At the PET-OMAD-S (machine-learned potential) level, tetragonal Ca1 S1 Se2 Zn2 (I-4m2, #119) shows a cell volume V (Z = 2) of 295.2 Å³ and a volume per atom of 24.60 Å³. According to DFT-r2SCAN, hexagonal Mg1 S8 Sc6 (P63mc, #186) has a cell volume V of 569.1 Å³, a number of formula units Z of 2 and a volume per atom of 18.97 Å³. According to PET-OMAD-S (machine-learned potential), rhombohedral C1 N1 Ti1 Zr1 (R3m, #160) has a cell volume V (hexagonal axes, Z = 3) of 131.2 Å³ and a volume per atom of 10.93 Å³. At the PET-MAD-S 1.6+D3(BJ) (machine-learned potential) level, trigonal S (P3221, #154) shows a cell volume V of 74.94 Å³, a number of atoms in the cell of 3 and a volume per atom of 24.98 Å³. At the r2SCAN+U level, K3NiCl5 (P63/mcm) shows a cell volume V (18 atoms) of 451.6 Å³. According to PBE+U, orthorhombic Ni1 O5 Ti2 (Cmcm, #63) has a cell volume V (32 atoms) of 371.5 Å³. According to DFT-r2SCAN, monoclinic Cu2 In3 Ir1 (C2/m, #12) has a cell volume V of 199.6 Å³ and a number of formula units Z of 2. At the r2SCAN+rVV10 level, monoclinic Ba1 P3 (C2/m, #12) shows a cell volume V (Z = 4) of 387.2 Å³ and a volume per atom of 24.20 Å³. According to SevenNet-l3i5 (machine-learned potential), CdCr2Te4 (Fd-3m) has a cell volume V of 1620 Å³ and a number of formula units Z of 8. According to r2SCAN+D3(BJ), trigonal Cl1 Sb1 Te1 (P3m1, #156) has a cell volume V of 93.37 Å³, a number of atoms in the cell of 3 and a volume per atom of 31.12 Å³. At the DFT-r2SCAN level, orthorhombic Cd1 Cs1 Se3 Y1 (Cmcm, #63) shows a cell volume V (24 atoms) of 769.9 Å³ and a volume per atom of 32.08 Å³. According to DFT-r2SCAN, rhombohedral Ag2 Au1 Cu1 In1 (R3m, #160) has a cell volume V (hexagonal axes) of 262.3 Å³ and a number of atoms in the cell of 15.